When AlZn$_{5}$Y$_{6}$ [Cmmm] is calculated with DFT (r2SCAN), the Y–Zn nearest-neighbor distance is 3.06 Å and the Y–Al nearest-neighbor distance is 3.11 Å.
When a scandium vacancy defect in MoSc$_{6}$O$_{12}$ [R$\bar{3}$] (in the growth limit that most favours this defect) is calculated with r2SCAN with HSE06 band edges, the formation energy (charge +3, Fermi level at VBM) is 1.35 eV, the formation energy (charge +2, Fermi level at VBM) is 2.13 eV, the formation energy (charge +1, Fermi level at VBM) is 3.50 eV, the formation energy (charge 0, Fermi level at VBM) is 4.99 eV and the formation energy (charge -3, Fermi level at VBM) is 9.77 eV.
We ran DFT (r2SCAN) on WFe3Al2 [P4/mmm] and found that its bare conduction-electron plasma energy E$_{p}$ is 3.17 eV, its lowest principal unscreened plasma frequency is 2.15 eV, its ħω of the lowest plasmon is 21.41 eV, its opaque-surface solar absorptance α$_{sol}$ is 45 %, its daylight transmittance of a 10 nm film is 25 % and its width of the energy range where the principal components of Re ε differ in sign is 0.00 eV.
When RaTl$_{2}$Br$_{8}$ [C2/m] is calculated with r2SCAN+rVV10 shifted to the HSE06 gap, the refractive index at 589 nm normal to the ab plane is 2.08, the refractive index for 589 nm light polarised parallel to the b-axis is 2.17 and the refractive index n$_{a}$ at 589 nm is 2.26.
We ran DFT (r2SCAN) on SrSF [Cmce] and found that its hull distance is 13 meV atom⁻¹, its cohesive energy is 4.80 eV per atom and its calculated density is 3.82 g/cm3.
When Mg2Zr3Au3 [P63/mcm] is calculated with DFT (r2SCAN), the distance between nearest magnesium atoms is 2.72 Å and the Zr–Au nearest-neighbor distance is 2.85 Å.
We ran DFT (LDA) on Hg$_{8}$Cd$_{2}$Se$_{3}$S$_{5}$Te$_{2}$ [C2] (remark: doubtful: it includes the strain energy of another functional's geometry) and found that its mixing energy relative to CdHg$_{4}$Se$_{4}$Te and CdHg$_{4}$S$_{4}$Te in the I$\bar{4}$m2 structure is 8.276 meV atom⁻¹.
We ran DFT (r2SCAN) on scheelite-type rubidium periodate (temp. 300 K) and found that its frequency at which the normalised accumulated lattice thermal conductivity reaches 50% is 35 cm^-1 and its frequency at which the normalised accumulated lattice thermal conductivity reaches 90% is 88 cm^-1.